First-principles data

Within DFT-HSE06, Ga$_2$GeO$_5$ (Cmcm) is found to have a cell volume V of 341.5 Å³ and a number of formula units Z of 4. Hf$_2$C (R-3m) was studied in DFT (LDA), where its cell volume V (hexagonal axes) equals 140.1 Å³ and its number of formula units Z equals 3. LiLuO$_2$ (P2$_1$/c) was studied in DFT-r2SCAN, where its cell volume V (Z = 4) equals 167.4 Å³ and its volume per atom equals 10.46 Å³. Li₂MnWO₆ (R3, No. 146) was studied in DFT-r2SCAN, where its cell volume V (hexagonal axes) equals 282.9 Å³ and its number of formula units Z equals 3. Within DFT-PBE, BaFe$_9$Sn$_4$ (I4/mcm) is found to have a cell volume V (Z = 4) of 939.1 Å³. YSc$_2$InN$_4$ (Cmmm) was studied in DFT-r2SCAN, where its cell volume V equals 201.8 Å³, its number of formula units Z equals 2 and its volume per atom equals 12.61 Å³. RuNi (P4/mmm) was studied in DFT (LDA), where its cell volume V equals 23.27 Å³, its number of atoms in the cell equals 2 and its volume per atom equals 11.63 Å³. V$_2$Fe$_3$Al (P4/mmm) was studied in WC, where its cell volume V equals 68.99 Å³ and its number of atoms in the cell equals 6. Aurivillius-phase SrBi2Ta2O9 (Cmc21) was studied in DFT-HSE06, where its cell volume V (56 atoms) equals 781.8 Å³. Within DFT-r2SCAN, LaAu3Ga3 (Pmmn) is found to have a cell volume V (14 atoms) of 275.4 Å³. Within DFT-r2SCAN, Y$_4$B$_3$ (Cmcm) is found to have a cell volume V (Z = 20) of 2765 Å³ and a volume per atom of 19.75 Å³. hexagonal HfB$_2$ was studied in DFT-r2SCAN, where its cell volume V (Z = 1) equals 29.65 Å³ and its volume per atom equals 9.882 Å³. Within GFN1-xTB (tight binding), Ge$_2$Si$_7$C (Cm) is found to have a cell volume V of 409.6 Å³, a number of formula units Z of 2 and a volume per atom of 20.48 Å³. Within PET-MAD-S 1.6 (machine-learned potential), In2PBi (P3m1) is found to have a cell volume V of 378.6 Å³, a number of formula units Z of 3 and a volume per atom of 31.55 Å³. Ba$_2$CaB$_2$O$_6$ (C2/m) was studied in DFT-PBEsol, where its cell volume V equals 300.1 Å³ and its number of atoms in the cell equals 22. Within DFT-PBEsol, NbV$_2$ (Fd-3m) is found to have a cell volume V (Z = 8) of 353.4 Å³ and a volume per atom of 14.72 Å³. Within DFT-r2SCAN, SrC$_2$-II (C2/c) is found to have a cell volume V of 231.1 Å³, a number of formula units Z of 4 and a volume per atom of 19.26 Å³. SnGe6Pb (Pm) was studied in GFN1-xTB (tight binding), where its cell volume V (8 atoms) equals 217.4 Å³. Within DFT-PBE, In$_6$Ga$_2$Te$_7$S (Amm2) is found to have a cell volume V of 1015 Å³ and a number of atoms in the cell of 32. Li$_2$CuO$_2$ (C2/m) was studied in r2SCAN+U, where its cell volume V (Z = 2) equals 90.90 Å³ and its volume per atom equals 9.090 Å³. Within vdW-DF3-opt2, defect stannite HgIn$_2$Te$_4$ is found to have a cell volume V (Z = 2) of 491.0 Å³. BaSrTi$_2$O$_6$ (Fm-3m) was studied in optB86b-vdW, where its cell volume V (40 atoms) equals 494.4 Å³. BaHf2SnO6 (R3m) was studied in DFT-r2SCAN, where its cell volume V (hexagonal axes, 30 atoms) equals 437.1 Å³ and its volume per atom equals 14.57 Å³. Within PET-OMat-S (machine-learned potential), Mo$_3$Co$_3$Ge$_2$Si$_2$ (Pm) is found to have a cell volume V of 141.4 Å³ and a number of formula units Z of 1. ZrFe4Pd (F-43m) was studied in DFT-r2SCAN, where its cell volume V equals 333.7 Å³ and its number of formula units Z equals 4. Hf$_6$NiGa$_2$ (P-62m) was studied in AM05, where its cell volume V equals 167.4 Å³ and its number of atoms in the cell equals 9. Within PBE+D3(BJ), HfPtS$_4$ (P2/m) is found to have a cell volume V (6 atoms) of 119.1 Å³ and a volume per atom of 19.84 Å³. La$_3$AlB (Pm-3m) was studied in DFT-PBE, where its cell volume V equals 148.2 Å³, its number of atoms in the cell equals 5 and its volume per atom equals 29.64 Å³. Within AM05, Li$_2$LaInTe$_4$ (P2/m) is found to have a cell volume V of 229.1 Å³ and a number of formula units Z of 1. Within DFT-PBEsol, In6Al2O (Fm-3m) is found to have a cell volume V (36 atoms) of 799.3 Å³. TaIrGe (F-43m) was studied in DFT-HSE06, where its cell volume V (12 atoms) equals 212.8 Å³. Within DFT-PBEsol, InScZnO$_4$ (R3m) is found to have a cell volume V (hexagonal axes, 21 atoms) of 263.3 Å³.